DFT results

compound & symmetry & case & method & maximum first-shell bond length around strontium [Å] & lattice strain Δd/d0 of the (001) planes [%] \\
\hline
orthorhombic SrTaNO₂ & Ima2 & (001) in-plane biaxial strain of -3% & hybrid DFT (HSE06) & 3.178 & 2.837 \\